Simulation summary

formula	symmetry	system	functional	remark	result
Mg$_3$ZnS$_4$	P$\bar{4}$3m	magnesium vacancy	r2SCAN with HSE06 band edges	further charges may be stable	emission width at 300 K (electron capture at charge -1) 0.44 eV
BaBi2O6	P-31m	K on Ba's site	r2SCAN with HSE06 band edges	-	emission width at 300 K (electron capture at charge 0) 0.59 eV
barium hexafluorostannate	R$\bar{3}$	tin self-interstitial	r2SCAN with HSE06 band edges	further charges may be stable	emission width at 300 K (hole capture at charge 0) 0.70 eV
Sr$_2$MgBiSb	Cmc2$_1$	antimony vacancy	r2SCAN+rVV10 with HSE06 band edges	-	emission width at 300 K (electron capture at charge +2) 0.28 eV
TaRuAs	F-43m	C on As's site	r2SCAN with HSE06 band edges	further charges may be stable	emission width at 300 K (electron capture at charge 0) 0.30 eV
AgInGeTe$_4$	I$\bar{4}$	tin substitutional on indium	r2SCAN+rVV10 with HSE06 band edges	-	emission width at 300 K (hole capture at charge 0) 0.30 eV
Be$_2$GeSiAs$_4$	I$\bar{4}$	arsenic vacancy	r2SCAN with HSE06 band edges	-	emission width at 300 K (hole capture at charge -1) 0.24 eV
In$_7$AlAs$_8$	F$\bar{4}$3m	arsenic antisite on the aluminum site	r2SCAN+rVV10 with HSE06 band edges	further charges may be stable	emission width at 300 K (hole capture at charge 0) 0.19 eV
HP2-silicon(IV) sulfide	-	phosphorus substitutional on silicon, at (0.2, 0.13, 0.66) on a 4e lattice site	r2SCAN with HSE06 band edges	-	emission width at 300 K (hole capture at charge 0) 0.59 eV
zinc blende ZnSe	F$\bar{4}$3m	ruthenium substitutional on zinc	HSE06	-	emission width at 300 K (electron capture at charge +1) 0.33 eV
Ba$_4$Sb$_6$O$_{19}$	I23	molybdenum substitutional on antimony	r2SCAN with HSE06 band edges	-	emission width at 300 K (hole capture at charge 0) 0.62 eV
lanthanum zirconium oxide	C2/m	hafnium substitutional on lanthanum	r2SCAN with HSE06 band edges	-	emission width at 300 K (hole capture at charge 0) 0.68 eV